Computed values

Calculations on the (1 0 0) surface of ScSrAs (space group P4/nmm) (10.6-Å-thick slab) with MS-B86bl yield a density of states within about 0.2 eV of the Fermi level of 0.798 states/eV per atom.
With HSE06, we obtain for a fluorine dopant on an oxygen site next to a magnesium dopant on a titanium site in rutile TiO$_{2}$ (remark: sensitive to the host's soft mode) a binding energy (positive if they attract) (Fermi level at mid-gap) of 0.24 eV, a binding energy (positive if they attract) (Fermi level at the host's own trapped electron's level) of 0.06 eV and a binding energy (positive if they attract) (between neutral defects) of 2.81 eV.